DFT results

spinel CuGa2O4 [Fd-3m] was studied in PBEsol (remark: not the ground state), where its unit cell volume (Z = 8) equals 580.0 Å³. Within r²SCAN+rVV10, Rb$_3$Re$_2$NCl$_{10}$ [I4/mmm, #139] is found to have a volume of the unit cell of 870.1 Å³ and a number of atoms in the cell of 32. Nb5Rh [Cmmm] was studied in r2SCAN, where its unit-cell volume equals 206.3 Å³ and its number of atoms in the cell equals 12. Within PBEsol, LaZn$_2$GeC [Cmcm, #63] is found to have a cell volume (20 atoms) of 340.9 Å³. Within PBEsol, BeHg$_3$S$_4$ [P$\bar{4}$3m, #215] is found to have a volume of the unit cell of 175.5 Å³ and a number of atoms in the cell of 8. LaBa$_2$NbO$_6$ [P4/mmm, #123] was studied in SevenNet-0 (machine-learned potential), where its cell volume (Z = 1) equals 170.2 Å³. Co$_2$S$_3$ [C2/m, #12] was studied in r2SCAN, where its unit cell volume (Z = 4) equals 304.2 Å³. Cr5S4 [I4/m] was studied in r²SCAN+rVV10 (remark: not the ground state; doubtful), where its unit cell volume equals 327.2 Å³, its number of atoms in the cell equals 18 and its volume per atom equals 18.18 Å³. Within PBEsol, CeNi$_2$Ge$_2$ [I4/mmm, #139] is found to have a volume of the conventional unit cell of 160.8 Å³, a number of formula units Z of 2 and a volume per atom of 16.08 Å³. Within r²SCAN+rVV10, Cu3Mn2O6 [C2/m] is found to have a cell volume V of 222.6 Å³ and a number of atoms in the cell of 22. Within r²SCAN+rVV10, KEu2InS4 [I-42m] is found to have a unit cell volume (16 atoms) of 382.7 Å³. MoPdGa [P$\bar{6}$m2, #187] was studied in PBEsol, where its unit cell volume equals 44.06 Å³ and its number of formula units Z equals 1. Within r2SCAN, Mg(CN)$_2$ [P$\bar{4}$3m, #215] is found to have a unit cell volume (10 atoms) of 237.5 Å³. Ra$_2$NpS$_6$ [P4$_2$/nmc, #137] was studied in r²SCAN+rVV10, where its unit cell volume equals 485.8 Å³, its number of formula units Z equals 2 and its volume per atom equals 26.99 Å³. Within r2SCAN, 6H-perovskite Ba$_4$Sb$_2$O$_9$ [P6$_3$/mmc, #194] is found to have a unit cell volume of 529.5 Å³ and a number of atoms in the cell of 30. hcp Ag was studied in LDA, where its cell volume equals 32.06 Å³ and its number of atoms in the cell equals 2. Tm$_3$AuC [Pm$\bar{3}$m, #221] was studied in r2SCAN, where its volume of the conventional unit cell (Z = 1) equals 106.3 Å³ and its volume per atom equals 21.26 Å³. Ag$_2$CuAl$_4$ [P4/mmm, #123] was studied in r2SCAN, where its volume of the conventional unit cell equals 113.5 Å³ and its number of atoms in the cell equals 7. As2O3 [P31c] was studied in r2SCAN, where its volume of the unit cell (Z = 4) equals 308.8 Å³ and its volume per atom equals 15.44 Å³. AgIn$_5$Se$_8$ [P$\bar{4}$2m, #111] was studied in r2SCAN, where its unit-cell volume (Z = 1) equals 407.4 Å³. Bi$_2$Se$_2$Te [C2/m, #12] was studied in HSE06+D3(BJ), where its volume of the unit cell (10 atoms) equals 289.3 Å³. Within r2SCAN, W$_4$Fe$_2$Ge [Cmmm, #65] is found to have a volume of the conventional unit cell of 1236 Å³ and a number of formula units Z of 12. Within PBEsol, Pb$_2$HgZnS$_4$ [Cm, #8] is found to have a unit cell volume of 804.2 Å³, a number of formula units Z of 4 and a volume per atom of 25.13 Å³. Within r²SCAN+SOC, Ca$_2$Rh$_2$Mg [Immm, #71] is found to have a conventional cell volume of 212.9 Å³ and a number of atoms in the cell of 10.